Simulation summary

compound	symmetry	case	method	result
Hf2Pd3Pt3	Pmmm	-	r2SCAN	mean ε2 over 800–2500 nm (interband only, no Drude term) 7.0
CuHg2AlSe4	I-4	Hg on Cu's site, in the growth that favours it most	r²SCAN+rVV10 with HSE06 band edges	E_form (EF at midgap) 0.04 eV
Mg5Rh4Zn	P4/mmm, tetragonal	-	r2SCAN	Bader volume averaged over Mg sites 5.3 Å3; Bader volume averaged over Rh sites 25.3 Å3; Bader volume averaged over Zn sites 23.7 Å3
Y2ScN3	P-3m1, trigonal	-	HSE06 + spin-orbit coupling	intrinsic Seebeck coefficient along the a axis at 600 K -328 μV/K; intrinsic Seebeck coefficient along the a axis at 900 K -220 μV/K; intrinsic Seebeck coefficient along the c axis at 600 K -347 μV/K; intrinsic Seebeck coefficient along the c axis at 900 K -244 μV/K
I4/mmm Sr4P2O(001) on P63mc ZnO(10-10)	-	-	r²SCAN+rVV10	work of separation 1.54 J m⁻²; d_min (film–substrate) 2.22 Å; interface dipole potential step ΔV -1.09 eV
K2ZrAs2S6	P-3	-	r²SCAN+rVV10 shifted to the HSE06 gap	calculated absorption onset energy minus bandgap 0.11 eV; direct absorption edge (α = 10 μm⁻¹) 2.68 eV; 589 nm absorption coefficient due to k-conserving transitions 0.00 per μm; ideal solar cell efficiency η (thickness L = 0.5 μm, direct absorption) 8.8 %
RbYTlInI6	R3, rhombohedral	-	LDA	hole effective mass (harmonic mean over directions) 0.741 m₀
AuSeO3	P-1	holes	HSE06 + spin-orbit coupling	S (600 K, doping 1e+18 cm⁻³) 732 μV/K; S (600 K, doping 1e+19 cm⁻³) 534 μV/K; S (600 K, doping 1e+20 cm⁻³) 336 μV/K; S (600 K, doping 1e+21 cm⁻³) 144 μV/K
SrLa2In9	P4/mmm	-	r2SCAN	Bader volume averaged over Sr sites 19.1 Å3; Bader volume averaged over La sites 23.9 Å3; Bader volume averaged over In sites 29.0 Å3
ScNiCoIn	F-43m, cubic	-	PET-OMat-S (machine-learned potential)	heat of formation -0.33 eV/atom
Ga8P6AsSb	Amm2, orthorhombic	neutral vacancy on the P sublattice (site 2 of 3), 32-atom cell	r2SCAN	average outward displacement of the defect's nearest neighbors -0.081 Å; maximum atomic displacement in the host lattice 0.172 Å
AgCoSe2	C2/m, monoclinic	-	r2SCAN	ħω_p 0.32 eV; root-mean-square Fermi velocity 1.64 ×10⁵ m/s; product of resistivity and mean free path 857 ×10⁻¹⁶ Ω m²; minimum plasma energy ħω_p 0.31 eV; ωp,max 0.33 eV; best-axis ρλ 819 ×10⁻¹⁶ Ω m²